Calculated properties

Calculations on K2PdO2 [No. 71] with GW (G0W0 from r²SCAN) yield a computed E_gap of 3.68 eV.
Calculations on Ti2VGe [P4/mmm] with DFT-r2SCAN yield a computed E_gap of 0.00 eV.
With DFT-HSE06, we obtain for Cu2Hg2Cd2In2SnS9 [No. 1] a computed E_gap of 1.24 eV.
Calculations on CdIrAsO6 [No. 163] with DFT-HSE06 yield a computed E_gap of 1.00 eV.